PBEsol run on ZnInGaSe2Te2 (space group C2, monoclinic) finished: lowest optical phonon frequency at Γ (imaginary shown as negative) = 54.64 1/cm
PBEsol run on Sr4Sc4In3Ga (space group I4mm, tetragonal), -1% uniaxial deformation along [110] finished: lowest optical phonon frequency at Γ (imaginary shown as negative) = 59.42 1/cm
PET-OMat-S (machine-learned potential) run on SrMgPdGe2 (space group I-4m2), +1.5% shear strain between [100] and [001] finished: lowest optical phonon frequency at Γ (imaginary shown as negative) = 85.56 1/cm
PET-OMAD-S (machine-learned potential) run on BePb2SSe2 (space group P-3m1, trigonal) finished: lowest optical phonon frequency at Γ (imaginary shown as negative) = -65.08 1/cm